Formula; Space group; Case; Method; Result
MnFe3Co2Pd4; Pmm2; -; PBEsol+DMFT; "long-time d-shell moment in the paramagnet (maximum over sites) 3.510 Bohr magnetons; largest instantaneous d-shell magnetic moment 3.685 Bohr magnetons"
Hf3NbPd8; C2/m; keeping the NbV3Pd8 lattice; PBEsol+DMFT; "long-time d-shell moment in the paramagnet (maximum over sites) 0.155 Bohr magnetons; largest instantaneous d-shell magnetic moment 1.743 Bohr magnetons; quasiparticle mass enhancement 1.036"